C3GeNb3Sn (space group Pmm2, orthorhombic) by SCAN -> calculated band gap Eg 0.00 eV